Simulation summary

LiTaSiO$_5$ (Cc) | r²SCAN | volume of the unit cell 383.0 Å³ | number of atoms in the cell 32
Sr$_2$Gd$_2$Pd$_5$P$_5$ (Cmcm) | PBE+U | conventional cell volume (Z = 4) 1094 Å³ | volume per atom 19.54 Å³
Pb$_5$SSe$_2$Te$_2$ (I4mm) | LDA+SOC | unit cell volume (20 atoms) 580.7 Å³
Ag$_{10}$In$_3$ (P6$_3$/m) | r²SCAN | cell volume V (Z = 2) 474.2 Å³
Ni$_2$VS$_4$ (C2/m) | r²SCAN | unit cell volume (14 atoms) 215.7 Å³
BaCd$_2$Sb (P4mm) | PET-OMat-S (machine-learned potential) | volume of the unit cell 137.0 Å³ | number of atoms in the cell 4
GeSc2Te4 (I-4m2) | PET-OMat-S (machine-learned potential) | volume of the conventional unit cell 412.8 Å³ | number of formula units Z 2 | volume per atom 29.48 Å³
AgZn$_2$InSe$_4$ (P3m1) | HSEsol | unit-cell volume (8 atoms) 185.4 Å³
AuTeSe (P2/c) | r2SCAN+rVV10 | cell volume (12 atoms) 297.2 Å³
SmNiRuGe$_2$ (I$\bar{4}$m2) | PET-OMat-S (machine-learned potential) | cell volume (10 atoms) 174.2 Å³
Rb$_2$SnSb$_2$Se$_6$ (P$\bar{3}$) | r²SCAN | unit cell volume (Z = 1) 362.1 Å³ | volume per atom 32.92 Å³
TiP$_4$ (C2/c) | r²SCAN | volume of the conventional unit cell (Z = 4) 346.6 Å³
Ti4NiAl5 (P4/mmm) | GGA-PBEsol | volume of the conventional unit cell (Z = 1) 149.5 Å³ | volume per atom 14.95 Å³
In2GaN3 (P3m1) | revTPSS | volume of the conventional unit cell 86.46 Å³ | number of formula units Z 1
RhPd$_2$In$_3$ (P4/mmm) | r²SCAN | cell volume V 102.7 Å³ | number of atoms in the cell 6
Au$_2$AgAl (Immm) | BEEF-vdW (remark: doubtful: it relaxed to a cell whose proportions differ from the given one's by over 8%) | cell volume 142.0 Å³ | number of atoms in the cell 8
MgSn$_2$As$_2$ (C2/m) | HSE12s | unit cell volume (Z = 2) 240.3 Å³ | volume per atom 24.03 Å³
Au$_5$Ag$_4$Al (P4/mmm) | EAM (force field) (remark: doubtful: it relaxed to a cell whose proportions differ from the given one's by over 8%) | cell volume V (10 atoms) 167.7 Å³
Gd$_6$PoO$_{12}$ (R$\bar{3}$) | r²SCAN | cell volume (hexagonal axes) 829.4 Å³ | number of atoms in the cell 57
Y$_3$BiTe$_2$ (C2/m) | HISS | conventional cell volume 356.2 Å³ | number of atoms in the cell 12 | volume per atom 29.68 Å³
Pb2ScNbO6 (P4/mmm) | r2SCAN+rVV10 | unit cell volume (10 atoms) 133.2 Å³
Sr$_2$TaCu$_3$P$_4$ (P4$_2$/mcm) | r²SCAN | volume of the unit cell (20 atoms) 387.4 Å³
Mg2SnO4 (C2/m) | rigid-ion Morse (force field) | volume of the conventional unit cell (Z = 2) 162.6 Å³
Nb2Co (Fmmm) | GGA-PBEsol | conventional cell volume (12 atoms) 180.4 Å³ | volume per atom 15.03 Å³
C15 LaPt$_2$ (Fd$\bar{3}$m) | GGA-PBE | unit-cell volume 484.9 Å³ | number of formula units Z 8
TiTa$_3$Nb$_2$N$_6$ (R32) | PET-OMat-S (machine-learned potential) | volume of the unit cell (hexagonal axes, Z = 3) 382.9 Å³ | volume per atom 10.64 Å³
Ga$_2$TeSe (P$\bar{6}$m2) | r2SCAN+D3(BJ) | unit-cell volume 438.6 Å³ | number of atoms in the cell 16
Ti$_2$In$_2$N (R$\bar{3}$m) | MACE-MPA-0 (machine-learned potential) | cell volume (hexagonal axes) 248.9 Å³ | number of atoms in the cell 15 | volume per atom 16.60 Å³
Ti$_3$OsReO$_{10}$ (P$\bar{4}$2$_1$m) | r2SCAN+U | unit cell volume 321.0 Å³ | number of atoms in the cell 30
rock-salt caesium bromide (Fm$\bar{3}$m) | PET-OMat-S (machine-learned potential) | volume of the unit cell (Z = 4) 404.8 Å³
MnSnVO6 (P2/c) | r2SCAN+U | volume of the unit cell 381.2 Å³ | number of formula units Z 4
Tl$_2$HgZnS$_4$ (P3m1) | r2SCAN+rVV10 | unit cell volume 190.2 Å³ | number of formula units Z 1